We ran G₀W₀@HSE06 on perovskite RbMnF3 (Pm-3m) and found that its least direct gap within one spin by G0W0 from HSE06 is 7.87 eV, its splitting of the conduction edge between the spins by G0W0 from HSE06 is 0.00 eV, its band gap by G0W0 from HSE06 is 7.83 eV and its splitting of the valence edge between the spins by G0W0 from HSE06 is 0.00 eV.